DFT results

1. Ti3C2Si (P63/mmc): PET-OMAD-S (machine-learned potential) conventional cell volume 140.9 Å³, number of formula units Z 2, volume per atom 11.74 Å³
2. monoclinic silicon(IV) oxide (SiO2) (P2_1): DFT (PBEsol) conventional cell volume 184.9 Å³, number of formula units Z 4, volume per atom 15.41 Å³
3. rhombohedral GeSiC2 (R3m): optB88-vdW unit cell volume (hexagonal axes) 143.5 Å³, number of formula units Z 3, volume per atom 11.95 Å³
4. tetragonal CdNbPt2 (P4/mmm): r2SCAN meta-GGA unit-cell volume (Z = 1) 66.77 Å³